Computed values

We ran r2SCAN+rVV10 on C14H28N2O4 [P-1] and found that its elastic tensor component C<sub>24</sub> is 4.2 GPa, its elastic tensor component C<sub>25</sub> is -1.9 GPa, its elastic tensor component C<sub>26</sub> is -5.0 GPa, its elastic tensor component C<sub>34</sub> is 2.5 GPa, its elastic tensor component C<sub>35</sub> is 0.5 GPa and its elastic tensor component C<sub>36</sub> is 0.3 GPa.

We ran r2SCAN on Ba2Mg12Zn5 [R-3m] and found that its 5d-projected local density of states at the Fermi level per eV per barium atom is 1.35 and its 3d-projected local density of states at the Fermi level per eV per zinc atom is 0.005.